With r²SCAN, we obtain for Sr3Co4Ge4 (I-43m) an occupation n_3d per Co atom of 7.9, a Co 3d-band center vs. E_F (occupied states) of -1.88 eV, an occupation n_4s per Ge atom of 1.6, a Ge 4s-band center vs. E_F (occupied states) of -8.71 eV, an occupation n_4p per Ge atom of 3.5 and a Ge 4p-band center vs. E_F (occupied states) of -2.61 eV.
Calculations on NbAu4 intermetallic (I4/m) with PET-OMat-S (machine-learned potential) yield a heat of formation of -0.1 eV atom⁻¹.
Calculations on Ba2PtAu6Zn (C2/m) with r²SCAN yield a CIELAB lightness L* of 75, a redness (a*) of 1, a colour coordinate b* of 1 and a C* value in CIELAB color space of 1.
With r2SCAN+rVV10, we obtain for C10H12CoNO7P (P-1) a bulk elastic modulus of 28 GPa.
Calculations on C10H10F2S2 (P-1) with r2SCAN+rVV10 yield a mean atoms-in-molecules (AIM) charge on C of 0.08 e, a mean atoms-in-molecules (AIM) charge on H of 0.06 e, a mean atoms-in-molecules (AIM) charge on S of 0.00 e and a mean atoms-in-molecules (AIM) charge on F of -0.69 e.
With r²SCAN, we obtain for Sm3ThP4 (Cmmm) a heat of formation of -1.8 eV atom⁻¹.
With r2SCAN+rVV10, we obtain for K3PmTb2Te6 (C2/m) (remark: 4f levels left out) a calculated lowest direct bandgap of 2.12 eV, a calculated band gap including spin-orbit coupling of 1.22 eV and a calculated smallest direct gap including spin–orbit coupling (SOC) of 2.00 eV.
With r²SCAN, we obtain for InGa2 (P63/mmc) an unscreened Drude plasma frequency ħω_p of 8.88 eV, a minimum Drude plasma frequency over polarization directions of 8.66 eV, a lowest plasmon frequency of 12.45 eV, a negative of the ratio of the real to the imaginary part of the permittivity at 633 nm of 2.9, a solar absorptance of an opaque sample of 9 % and a daylight transmission at 10 nm thickness of 10 %.